r²SCAN+rVV10 run on WTeSe (P-6m2), at 600 K finished: lattice thermal conductivity = 11 W/(m K), isotopically pure lattice thermal conductivity = 11 W/(m K), lattice thermal conductivity in 100 nm grains = 7.0 W/(m K), lattice thermal diffusivity = 6.3 mm²/s, isochoric heat capacity = 1.77 MJ/(m³ K), heat capacity weighted anharmonic linewidth percent of frequency = 0.64
r2SCAN run on Ca2InNbO6 (P21/c) finished: elastic constant (C44) = 92.2 GPa, elastic constant (C55) = 77.2 GPa, elastic constant (C66) = 82.4 GPa, elastic constant (C15) = 0.7 GPa, elastic constant (C25) = -5.7 GPa, elastic constant (C35) = 10.7 GPa
r²SCAN+rVV10 run on amorphous Al65Si16Hf10Zr9 oxide (remark: a learned potential made the glass) finished: mean Born charge (Al) = 2.85 e, mean Born charge (Hf) = 4.54 e, mean Born charge (O) = -1.94 e, mean Born charge (Si) = 3.33 e, mean Born charge (Zr) = 4.49 e
HSE06 + SOC run on Cu2SiSeS2 (Imm2, orthorhombic), electrons finished: Seebeck coefficient at 600 K (doping 1e+18 per cm³) = -594 μV/K, Seebeck coefficient at 600 K (doping 1e+19 per cm³) = -397 μV/K, Seebeck coefficient at 600 K (doping 1e+20 per cm³) = -209 μV/K, Seebeck coefficient at 600 K (doping 1e+21 per cm³) = -61 μV/K